Computed values

Task: estimate the r²SCAN result for ScRh6As4 (P-6m2, #187).
Answer: average Bader volume per Sc atom 11.4 Å3, average Bader volume per Rh atom 15.9 Å3 and average Bader volume per As atom 15.1 Å3

Q: What does r2SCAN+rVV10 give for Ba2Au2Bi (Immm, #71)?
A: The D(E_F) is 0.35 per eV per atom.

Task: estimate the HSE06 result for CrAsSe (Pca2_1, #29).
Answer: calculated minimum direct band gap 1.91 eV

Q: What does PBEsol give for LiPbP (P4/nmm, #129)?
A: The frequency of the lowest Γ-point optical mode (negative values denote imaginary frequencies) is 50.58 cm-1, the lattice thermal conductivity at 300 K, averaged over x, y and z is 1.519 W/(m·K), the lattice thermal conductivity in the c direction at 300 K is 1.505 W/(m·K) and the isotopically pure lattice thermal conductivity κ_pure at 300 K, averaged over x, y and z is 1.524 W/(m·K).

Q: What does r²SCAN give for Sr2Bi2O7 (Imma)?
A: The elastic constant C44 is 71.8 GPa, the elastic constant C55 is 53.7 GPa and the elastic constant C66 is 77.0 GPa.

Q: What does r2SCAN+rVV10 give for Cs2CuPS4 (Fddd, #70)?
A: The magnitude of e²qQ/h at the Cu site is 4.39 MHz, the position of the highest-frequency peak in the copper NQR spectrum is 2.19 MHz, the EFG tensor eigenvalue V_zz for P is 0.32 ×10²¹ V/m², the asymmetry parameter of the electric field gradient at P is 0.41, the EFG tensor eigenvalue V_zz for S is 18.0 ×10²¹ V/m² and the asymmetry parameter of the electric field gradient at S is 0.24.

Task: estimate the r2SCAN+U result for the V(O)⁰ defect in double perovskite Ca2FeSbO6.
Answer: change in total cell magnetization due to one vacancy 0.00 μB

Q: What does r2SCAN+U and PBEsol+U give for Ruddlesden-Popper Sr3Mn2O7?
A: The clamped-ion dielectric permittivity ε(∞) is 7.50, the phonon contribution to the static permittivity is 24.3, the refr. index is 2.74, the linear birefringence is 0.309, the below-gap reflectance is 0.216 and the clamped-ion polarisability is 23.6 Å³ per formula unit.

Q: What does r²SCAN give for the V(O)⁰ defect in Na2WO4 (Fd-3m, #227) (O-rich)?
A: The E_form is 5.4 eV.

Task: estimate the TPSS result for ScNb4Fe5 (P4/mmm, #123).
Answer: magnetic moment 0.3 μB per atom

Q: What does r²SCAN give for Mo2Rh3Pt3 (P-6m2, #187)?
A: The cell volume per atom is 15 Å³ per atom.

Q: What does r²SCAN give for Ti11Au4Zn9 (Cmmm)?
A: The saturation magnetisation μ_0M_s is 0.053 T and the spin polarization at E_F is 12 %.

Task: estimate the PBEsol+D3(BJ) result for a two-dimensional (2D) nanosheet of In2Sb4Se4Te5 (Cm, #8) (1 layer) (remark: doubtful).
Answer: surface electron affinity 4.6 eV

Q: What does PET-OMat-S (machine-learned potential) give for YSc2Al2N5 (C2/m, #12) (-1% biaxial strain in the (001) plane)?
A: The cell volume per atom is 11 Å³ per atom.

Q: What does r²SCAN give for Hf3VP4 (P3m1)?
A: The elastic constant C11 is 223 GPa, the elastic constant C12 is 80.1 GPa, the elastic constant C13 is 88.3 GPa, the elastic constant C33 is 248 GPa, the elastic constant C44 is 131 GPa and the elastic constant C14 is 2.7 GPa.

Task: estimate the r²SCAN result for Cd2InN (R-3m, #166).
Answer: ab-plane electron-phonon resistivity at 300 K 35.98 micro-ohm cm, phonon-induced electrical resistivity in the c direction at 300 K 68.43 micro-ohm cm, λ_ep 0.747 and electronic mean free path at T = 300 K 4.495 nm

Task: estimate the r2SCAN with HSE06 band edges result for Yb on Ca's site in CaZn2As2 (P-3m1).
Answer: zero-phonon line (ZPL) for electron capture at q = +1 0.47 eV, Franck–Condon relaxation energy on electron trapping by the +1 charge state 0.08 eV, vertical emission energy for radiative electron capture by the +1 state 0.38 eV and emission FWHM at 300 K for electron capture in charge state +1 0.16 eV

Q: What does r²SCAN give for KH (210) (Fm-3m, #225) (half a layer of KH termination above KH)?
A: The outward shift δz of outer K atoms with respect to mid-slab is -0.01 Å and the outward shift δz of outer H atoms with respect to mid-slab is -0.04 Å.

Task: estimate the r²SCAN result for NaTbP2S6 (P-1, #2).
Answer: K/μ 1.76, v_l 4.02 km s⁻¹, speed of sound (transverse waves) 2.29 km s⁻¹, average sound speed v_avg 2.54 km s⁻¹, Debye temp. 267 K and minimum lattice thermal conductivity κ_min 0.60 W/(m·K)

Task: estimate the r2SCAN+rVV10 result for C16H16N4O (P-1, #2).
Answer: EFG tensor eigenvalue V_zz for O 20.7 ×10²¹ V/m², asymmetry parameter of the electric field gradient at O 0.79, magnitude of e²qQ/h at the O site 12.8 MHz and position of the highest-frequency peak in the oxygen NQR spectrum 3.51 MHz

Q: What does r2SCAN+rVV10 give for C6H8MnN2O4S (Cmcm, #63)?
A: The paramagnetic Curie temperature θ_p is -30 K.

Q: What does HSE06+SOC give for holes in Ba3Y2O6 (I4/mmm)?
A: The maximum S²σ/τ at 300 K is 7.9 ×10¹⁰ W/(m K² s), the maximum S²σ/τ at 600 K is 25 ×10¹⁰ W/(m K² s) and the maximum S²σ/τ at 900 K is 38 ×10¹⁰ W/(m K² s).

Task: estimate the r2SCAN+rVV10 with HSE06 band edges result for hexagonal AuSn(10-10)/monoclinic SrNb2O6(101) (remark: this method failed a lab check: a barrier's change between two metals on one substrate).
Answer: n-type Schottky barrier height 0.31 eV and p-type Schottky barrier height 4.20 eV

Q: What does r2SCAN+SOC give for electron carriers in Cd5ZnO6 (C2/m, #12) (remark: The undoped crystal's own electrons and holes change the coefficient by 10 μV/K or more up to 10¹⁸ per cm³ at 300 K, up to 10¹⁹ at 600 K and up to 10¹⁹ at 900 K, and the second set's often at heavier doping and lower temperature too. Those values hang on the gap, and on giving electrons and holes the same relaxation time. r2SCAN usually makes a gap too narrow. HSE06 gives these bands a gap of 1.02 eV)?
A: The maximum S²σ/τ at 300 K is 1.6 ×10¹⁰ W/(m K² s), the maximum S²σ/τ at 600 K is 3.9 ×10¹⁰ W/(m K² s) and the maximum S²σ/τ at 900 K is 6.6 ×10¹⁰ W/(m K² s).